Calculated properties

With hybrid DFT (HSE06), we obtain for the BaSrAgBi (110) surface (F-43m) (slab thickness = 5.7 Å) an avg. NN distance rNN of 3.407 angstrom, a distance between the top and bottom atomic planes of the slab of 3.298 angstrom and a shortest interatomic contact of 3.344 angstrom. With r2SCAN+rVV10, we obtain for Rb2TlZnCl5 (I4/mcm) an electron mass m* in the basal (ab) plane of 0.86 m0 and an electron effective mass me* along the c direction of 0.30 m0. With r2SCAN+rVV10, we obtain for AuGeF6 (P-1) a C44 of 22.1 GPa, a C55 of 31.5 GPa, a C66 of 15.2 GPa, a C14 of -15.6 GPa, a C15 of 9.7 GPa and a C16 of -0.6 GPa. With DFT (r2SCAN), we obtain for Mn3Ir5 (Cmmm) an average Bader charge of Mn of 0.90 e and an average Bader charge of Ir of -0.54 e. With DFT (r2SCAN), we obtain for MnGa2 (P4/mmm) an rms thermal displacement of Mn atoms parallel to c at 298 K of 0.062 angstrom, a square root of the mean-square displacement (MSD) of Mn along an axis normal to c at 298 K of 0.072 angstrom, an rms thermal displacement of Ga atoms parallel to c at 298 K of 0.073 angstrom and a square root of the mean-square displacement (MSD) of Ga along an axis normal to c at 298 K of 0.103 angstrom. Calculations on the Va(Ti) defect in CaSc2TiO6 (R3) with r2SCAN with HSE06 band edges yield a zero-phonon line for electron capture in charge state -3 of 3.01 eV, a relaxation energy for electron capture in charge state -3 of 1.05 eV, a mean phonon energy Eph for capture of an electron by the -3 charge state of 54 meV, a Huang–Rhys factor (lower bound) for electron capture in the -3 charge state of 19.5, a classical nonradiative multiphonon (NMP) barrier for electron capture in charge state -3 of 0.92 eV and an Eem (radiative e⁻ capture, initial charge -3) of 1.96 eV. With r2SCAN+rVV10, we obtain for P6_3/mmc vanadium aluminum carbide (10-10) on P6_3mc aluminum nitride (10-10) (remark: this method failed a lab check: work of separation) an interface separation energy of 1.79 J/m². With DFT (r2SCAN), we obtain for the (Va(O)–H(i)) defect complex in cubic Y2O3 (Ia-3) an Eb ((Va(O)–H(i))••• from Va(O)•• + H(i)•, isolated defects minus complex) of -0.49 eV, an Eb ((Va(O)–H(i))′ from Va(O)× + H(i)′, isolated defects minus complex) of 0.07 eV and an Eb ((Va(O)–H(i))′′ from Va(O)′ + H(i)′, isolated defects minus complex) of -0.13 eV. With DFT (r2SCAN), we obtain for ScMnGa2 (Cmcm) (remark: metallic, and in good metals electrons carry most of the heat) a ratio of bulk modulus to shear modulus of 1.48, a longitudinal speed of sound of 5.39 km s⁻¹, a transverse speed of sound of 3.21 km s⁻¹, a mean sound velocity vm of 3.56 km s⁻¹, a TD of 413 K and a minimum phonon thermal conductivity of 1.0 W/mK. With DFT (r2SCAN), we obtain for Ba5IrAu2 (C2/c) a plasma energy of 1.38 eV, a vF,rms of 2.36 ×10⁵ m/s, a plasma frequency along the direction where it is lowest of 1.32 eV and a maximum plasma frequency of 1.48 eV. Calculations on CuSc2Se4 (Fd-3m) with DFT (r2SCAN) yield a free-carrier plasma energy without interband screening of 2.65 eV, a lowest plasmon energy of 1.35 eV, an optical transparency window width ΔE above the plasmon of 0.25 eV, an absorptance averaged over the solar spectrum in the opaque limit of 65 %, a luminous transmittance T_lum for a 10 nm thin film of 69 % and a mean interband ε″ (800–2500 nm) of 8.7. Calculations on YSc3O6 (P2_1/m) with G0W0@r2SCAN yield a computed Eg (G0W0) of 4.90 eV. With DFT (r2SCAN), we obtain for TiCo3B (Pm-3m) a ρ_calc of 7.434 g/cc, an avg. NN distance rNN of 2.029 angstrom, a unit-cell parameter a of 3.747 angstrom and an average Ti-site bond length (12 nearest neighbors) of 2.649 angstrom. With hybrid DFT (HSE06), we obtain for ordered Sn0.2Si0.8 (I-4m2) an atomic volume of 22.7 Å3/atom. Calculations on LiEuTbS3 (C2/m) with DFT (r2SCAN) yield an atomic volume of 22.0 Å3/atom. Calculations on half-Heusler TaCoSn (F-43m) with r2SCAN+rVV10 yield a formation energy per atom of -0.27 eV atom⁻¹.